DFT results

Calculations on Pt2Be2In (space group I4/mmm, tetragonal) with r2SCAN yield a unit cell volume of 144.0 Å³ and a number of formula units Z of 2.
Calculations on SnCd2S2Se (space group I4mm, tetragonal) with PBEsol yield a unit cell volume (12 atoms) of 262.6 Å³.
With r2SCAN, we obtain for MgP2N4 (space group I-4, tetragonal) a unit cell volume of 150.9 Å³ and a number of formula units Z of 2.
Calculations on Sn3Te2I2 (space group C2/m) with r2SCAN yield a unit cell volume (14 atoms) of 536.3 Å³ and a volume per atom of 38.31 Å³.
Calculations on hexagonal close-packed Os with PBE yield a unit cell volume of 28.57 Å³ and a number of atoms in the cell of 2.
With SevenNet-0 (machine-learned potential), we obtain for fluorite-type NiSi2 a unit cell volume (Z = 4) of 160.8 Å³.
Calculations on PdFe2 (space group P-3m1, trigonal) with PET-OMat-S (machine-learned potential) yield a unit cell volume of 39.99 Å³ and a number of formula units Z of 1.
Calculations on VSbO4Se (space group P2, monoclinic) with r2SCAN+U+rVV10 yield a unit cell volume (Z = 10) of 1016 Å³ and a volume per atom of 14.52 Å³.
Calculations on HfFeCo4 (space group F-43m, cubic) with r2SCAN yield a unit cell volume of 301.9 Å³ and a number of formula units Z of 4.
With r2SCAN, we obtain for MgCuZn3 (space group R-3m) a unit cell volume (hexagonal axes) of 1328 Å³, a number of atoms in the cell of 90 and a volume per atom of 14.76 Å³.
Calculations on Zn4Al (space group I4/m, tetragonal) with r2SCAN yield a unit cell volume of 147.7 Å³ and a number of atoms in the cell of 10.
Calculations on TaNbC (space group P3m1, trigonal) with PBEsol yield a unit cell volume (3 atoms) of 41.10 Å³.
Calculations on Mo3Cr4 (space group I4/mmm) with PET-OMat-S (machine-learned potential) yield a unit cell volume (Z = 2) of 188.5 Å³.
Calculations on Ga3PAsSb (space group P3m1, trigonal) with SevenNet-l3i5 (machine-learned potential) yield a unit cell volume of 146.7 Å³ and a number of formula units Z of 1.
With HSE06, we obtain for Ba2SrGaO (space group P4/mmm, tetragonal) a unit cell volume (5 atoms) of 153.1 Å³.
Calculations on NbMo3N2 (space group P4mm, tetragonal) with PBEsol yield a unit cell volume (Z = 1) of 71.58 Å³ and a volume per atom of 11.93 Å³.